DFT results

Formula	Symmetry	Functional	Result
K₂HfF₆	C2/c, No. 15	DFT-r2SCAN	unit cell volume 512.6 Å³; number of atoms in the cell 36; volume per atom 14.24 Å³
ZnGa₄Al₄	I4/mmm, No. 139	DFT-r2SCAN	volume of the unit cell 296.3 Å³; number of atoms in the cell 18
ordered Ga₀.₇₅Al₀.₂₅N	P3m1, No. 156	DFT-PBEsol	volume of the unit cell 92.12 Å³; number of atoms in the cell 8
ZrSeS	P-4m2	DFT-r2SCAN	cell volume V 606.2 Å³; number of atoms in the cell 24
Cs₂GaScO₄	P2/m, No. 10	MACE-MPA-0 (machine-learned potential)	unit cell volume 128.3 Å³; number of atoms in the cell 8; volume per atom 16.04 Å³
NiIn₂	P3̄m1, No. 164	DFT-PBE	volume of the conventional unit cell 60.22 Å³; number of formula units Z 1
Cu₉In₁₁Se₂₀	I4̄, No. 82	DFT-r2SCAN	unit-cell volume 2033 Å³; number of atoms in the cell 80
CaGeBr₆	Fm3̄m, No. 225	SOGGA	unit cell volume 1202 Å³; number of formula units Z 4
Cd2Zn3Se2Te3	R3m	Stillinger-Weber (force field)	cell volume (hexagonal axes) 841.6 Å³; number of atoms in the cell 30; volume per atom 28.05 Å³
LaZnHfAs₃	P2₁/m, No. 11	r2SCAN+D3(BJ)-ATM	cell volume (12 atoms) 272.4 Å³
MgZrO3	R3c	DFT (LDA)	conventional cell volume (hexagonal axes) 333.0 Å³; number of formula units Z 6
Co₉B₂Ge₄	I4̄2m, No. 121	SevenNet-0 (machine-learned potential)	volume of the conventional unit cell 324.9 Å³; number of formula units Z 2
MoVN₂	P6̄, No. 174	DFT-r2SCAN	unit cell volume 111.5 Å³; number of atoms in the cell 12; volume per atom 9.292 Å³
PdIF	Pc, No. 7	rev-vdW-DF2	volume of the conventional unit cell 124.9 Å³; number of formula units Z 2
TaW₅Mo₄	P4/mmm, No. 123	DFT-r2SCAN	volume of the conventional unit cell (Z = 1) 159.7 Å³
Ca₂Cu₃Ga	Cm, No. 8	PET-OMat-S (machine-learned potential)	unit cell volume 231.7 Å³; number of atoms in the cell 12; volume per atom 19.31 Å³